C2CoN7Sr6 in P21212, for T = 300 K by r2SCAN → κ_L along a in a single 100 nm grain 1.3 W/(m K), κ_L along b in a single 100 nm grain 0.80 W/(m K)
ThSi in Pnma by PBEsol + spin-orbit coupling → electron–phonon coupling constant λ 0.44, partial λ of the lowest three phonon branches relative to λ_tot 20 %, superconducting T_c 0.49 K, T_c (anisotropic) 0.62 K, superconducting transition temperature from the McMillan formula 0.61 K, T_c^AD 0.62 K